Simulation summary

formula  method  density [g/cm³]  cohesive energy [eV/atom]
rhombohedral perovskite RbGeI3  DFT-r2SCAN  4.05  2.55